r2SCAN+rVV10 predicts that HfSiPS2 in P-3m1 has a magnetic moment per formula unit of 0.00 μB. DFT (r2SCAN) predicts that Rh3Ni in I4/mmm, no. 139 has a magnetic moment per formula unit of 1.8 μB. DFT (r2SCAN) predicts that SrSnC in P63/mmc has a total magnetic moment per formula unit of 0.00 μB. DFT-PBEsol predicts that NiPd5Fe2 in I4/mmm (remark: another spin order may be lower) has a net magnetic moment per formula unit of 8.92 μB. DFT (r2SCAN) gives Cd3Dy2 in Cmcm, no. 63 (remark: 4f moments left out; the magnetic order is undecided) a magnetic moment per formula unit of 0.00 μB. DFT (r2SCAN) gives Al4ZrCN4 in R3m a magnetic moment of 0.00 μB/formula unit. r2SCAN+rVV10 predicts that NdLi2Te2 in P-3m1, no. 164 (remark: 4f moments left out) has a magnetic moment per formula unit of 0.00 μB. rev-vdW-DF2 gives TlIF in C2/m, no. 12 a magnetic moment of 0.00 μB/formula unit.